r2SCAN gives Ni3PbSn [Pnma] a unit cell volume of 310.2 Å³ and a number of formula units Z of 4.